formula, space group, method, remark, result
W2MoN3, P-6m2, DFT-LDA, -, volume of the conventional unit cell 58.81 Å³; number of atoms in the cell 6; volume per atom 9.802 Å³
Mo2Mn3Si, R-3m, r2SCAN meta-GGA, -, volume of the conventional unit cell (hexagonal axes) 228.7 Å³; number of formula units Z 3; volume per atom 12.71 Å³
BeZnS2, Pmn21, PET-OMat-S (machine-learned potential), -, volume of the conventional unit cell 137.2 Å³; number of atoms in the cell 8; volume per atom 17.14 Å³
K2CuGa3Se6, C2/c, DFT-LDA, -, volume of the conventional unit cell (96 atoms) 2365 Å³
NbMnAs, P-62m, DFT (PBEsol), not the ground state; doubtful: the cell's symmetry or starting geometry may have kept it from a lower structure, volume of the conventional unit cell (9 atoms) 126.7 Å³
AuCuAl2Se4, I-4, r2SCAN+D3(BJ), -, volume of the conventional unit cell (16 atoms) 360.1 Å³
Sb2Te3 (antimony(III) telluride), R-3m, PBE+D3(BJ), -, volume of the conventional unit cell (hexagonal axes) 471.0 Å³; number of formula units Z 3; volume per atom 31.40 Å³
Rb2CdSnTe4, I-42m, PET-MAD-S 1.6+D3(BJ) (machine-learned potential), -, volume of the conventional unit cell (16 atoms) 573.4 Å³